Calculations on rhombohedral LiHoS2 [R-3m, rhombohedral] (carriers: electrons) with PBEsol, with the gap widened to HSE06's (remark: 4f levels left out) yield an ε∞ (scissor-corrected to the HSE06 gap) of 5.4 and a static permittivity εs (HSE06-corrected band gap) of 19.5.